Simulation summary

crystal & symmetry & functional & remark & result \\
\hline
C$_{12}$H$_{4}$F$_{4}$At$_{2}$O$_{2}$ & P-1 & r²SCAN+D3(BJ) & - & unit cell volume (24 atoms) 338.8 Å³; volume per atom 14.12 Å³ \\
ordered CaSe$_{0.8}$Te$_{0.2}$ & I4/m & r²SCAN+D3(BJ)-ATM & - & unit cell volume 539.3 Å³; number of atoms in the cell 20 \\
zinc-blende TaC & - & LDA+SOC & - & unit cell volume 107.7 Å³; number of formula units Z 4 \\
L12 Pd$_{3}$Fe & Pm-3m & HSEsol & - & unit cell volume (Z = 1) 56.17 Å³ \\
Sn$_{6}$Ru$_{5}$Co & C2/m & HSE06 & - & unit cell volume 463.2 Å³; number of atoms in the cell 24 \\
Cr$_{3}$VZr$_{4}$Ge$_{4}$ & C2/m & r²SCAN & doubtful: the cells may be in different spin or electronic states, so their differences needn't come from the stated change & unit cell volume 414.6 Å³; number of formula units Z 2 \\
SiTa & I-4m2 & PBEsol & - & unit cell volume (Z = 2) 65.91 Å³; volume per atom 16.48 Å³ \\
Ti2NbVSi8 & Pmm2 & PET-OMat-S (machine-learned potential) & - & unit cell volume (Z = 1) 170.8 Å³ \\